Computed values

[r2SCAN+rVV10] lanthanum copper antimonide LaCuSb2 (space group No. 129): total spin moment = 0.00 μB/formula unit
[r2SCAN] iron germanide Fe6Ge5 (space group No. 12): magnetic moment = 12.62 μB per formula unit
[r2SCAN+rVV10] NaSrBi (space group Pnma): magnetic moment = 0.00 μB/formula unit
[r2SCAN] Ba2CrMn2O2P2 (space group No. 119): total magnetic moment = 5.23 μB per formula unit
[r2SCAN] B2O6RhY (space group No. 148): net moment per formula unit = 0.00 μB
[r2SCAN] Ba4Ti3O10 (space group Fmm2): magnetic moment = 0.00 μB per formula unit
[PBEsol] CeCo9Si4 (space group I4/mcm) (remark: the magnetic order is undecided): magnetic moment = 2.47 μB/formula unit
[r2SCAN] strontium iron nitride Sr2FeN2 (space group No. 2): total spin moment = 0.4 μB per formula unit
[r2SCAN] BaLa5Ir3 (space group P3m1) (remark: the magnetic order is undecided): magnetic moment = 0.17 μB/formula unit
[r2SCAN+U] copper magnesium nickel oxide CuMg5Ni2O8 (space group No. 123): net moment per formula unit = 0.00 μB
[r2SCAN+rVV10] Zr-Pb compound ZrPb (space group No. 225): net magnetic moment = 0.00 μB/formula unit
[LDA] Cr2O3S3Y2 (space group No. 115) (remark: doubtful; another spin order may be lower): total magnetic moment = 5.85 μB per formula unit
[r2SCAN] yttrium scandium germanide YSc2Ge (space group No. 14) (remark: the magnetic order is undecided): net moment = 1.13 μB/formula unit
[PBE] Na-Sr-Sn compound Na2SrSn4 (space group No. 15): total magnetic moment = 0.00 μB per formula unit
[r2SCAN+U+rVV10] CoO3Te (space group No. 148): net magnetic moment = 0.00 μB/formula unit
[r2SCAN] Gd2Be2O5 (space group C2/c): net moment per formula unit = 0.00 μB